{"formula": "MnTaTe4", "sg": "P2/m", "xc": "r2SCAN+rVV10", "site moments (Mn) [μB]": 3.91, "site moments (Ta) [μB]": 0.33}